| formula | space group | theory | remark | result |
|---|---|---|---|---|
| H5NI2 | Imm2, no. 44 | r2SCAN+D3(BJ) | - | cell volume (16 atoms) 311.0 Å³ |
| AlPt5Sc4 | P4/mmm, no. 123 | r²SCAN | - | cell volume (Z = 1) 170.6 Å³; volume per atom 17.06 Å³ |
| Ga5InZn2Sr2 | C2, no. 5 | GAM | - | cell volume (20 atoms) 457.0 Å³; volume per atom 22.85 Å³ |
| ilmenite VCoO3 | R-3, no. 148 | GGA-PBEsol | doubtful | cell volume (hexagonal axes) 280.2 Å³; number of atoms in the cell 30; volume per atom 9.341 Å³ |
| delta-TiU2 | - | r²SCAN | - | cell volume 54.39 Å³; number of formula units Z 1 |
| Cu3AsS4 | P-43m | HSE | - | cell volume 147.4 Å³; number of formula units Z 1 |
| Al2ZnLu2Eu | I4/mmm, no. 139 | GGA-PBE | - | cell volume (Z = 4) 555.8 Å³ |
| Ru2Zn3Y | Cmmm, no. 65 | HSE | - | cell volume 199.8 Å³; number of formula units Z 2; volume per atom 16.65 Å³ |
| SnIrMn2Sc3Ge2 | Amm2, no. 38 | MACE-MPA-0 (machine-learned potential) | - | cell volume (Z = 2) 317.4 Å³; volume per atom 17.64 Å³ |
| Cr2WTi | Fm-3m, no. 225 | GGA-PBEsol | - | cell volume 212.7 Å³; number of formula units Z 4 |
| Ni3Fe | I4/mmm | GGA-PBEsol | - | cell volume (Z = 2) 84.76 Å³ |
| HgW6SiSe6 | P-6, no. 174 | WC | - | cell volume 266.5 Å³; number of atoms in the cell 14 |
| Ga2AlAs3 | Cm, no. 8 | GGA-PBEsol | - | cell volume (Z = 2) 272.7 Å³ |
| Zr2InRbO6 | I-42m, no. 121 | MACE-MPA-0+D3(BJ) (machine-learned potential) | - | cell volume 275.1 Å³; number of formula units Z 2 |
| GaFe2Y | Pmma, no. 51 | r²SCAN | - | cell volume (8 atoms) 137.0 Å³ |
| GaPt2La | P63/mmc, no. 194 | PET-OMAD-S (machine-learned potential) | - | cell volume 163.8 Å³; number of formula units Z 2 |
| GaNaO2 | I-42d, no. 122 | DFT-LDA | doubtful: it relaxed to a cell whose proportions differ from the given one's by over 8% | cell volume 197.6 Å³; number of atoms in the cell 16 |
| Ti2Pt3 | Cmcm | r²SCAN | - | cell volume 311.8 Å³; number of atoms in the cell 20 |
| HgAlInS2Te2 | C2 | PET-MAD-S 1.6 (machine-learned potential) | - | cell volume (14 atoms) 415.9 Å³; volume per atom 29.71 Å³ |
| Al2CuIr2MnV2 | P-4m2, no. 115 | r²SCAN | - | cell volume (8 atoms) 107.1 Å³ |
| Cd8S7Se | P2/m, no. 10 | CHGNet 0.3.0 (machine-learned potential) | - | cell volume (16 atoms) 343.5 Å³ |
| Mo2Si3C5 | R3m | HISS | - | cell volume (hexagonal axes, Z = 3) 330.4 Å³; volume per atom 11.01 Å³ |
| In2B4As3Sb3 | P3m1, no. 156 | r2SCAN+SOC | - | cell volume (12 atoms) 246.4 Å³; volume per atom 20.53 Å³ |
| Cs2CuMnCl6 | C2/m | r²SCAN | - | cell volume 561.0 Å³; number of formula units Z 2 |